Computed values

crystal  space group  functional  result
Rb2PoAt6  I4/m, tetragonal  r2SCAN+rVV10  cell volume 839.5 Å³; number of formula units Z 2; volume per atom 46.64 Å³
AuAgZn2  Fm-3m, cubic  PBEsol  cell volume 243.3 Å³; number of formula units Z 4
AlW  Cmmm  LDA  cell volume 59.12 Å³; number of formula units Z 2
KScCu2Sn2  R-3m  r2SCAN  cell volume (hexagonal axes) 454.1 Å³; number of formula units Z 3